molybdenum silicide Mo19Si5 (space group Pmmm, orthorhombic), spin-orbit: if heavy / r2SCAN / logarithmic mean energy of the phonons that couple in r2SCAN, with any correction for spin-orbit coupling 22.9 meV / London penetration depth without defects in r2SCAN, with any correction for spin-orbit coupling 64 nm / coherence length without defects in r2SCAN, with any correction for spin-orbit coupling 176 nm / spread of the superconducting gap over the Fermi surface in r2SCAN, with any correction for spin-orbit coupling 43 % / product of λ and the phonons' mean square energy in r2SCAN, with any correction for spin-orbit coupling 319 meV²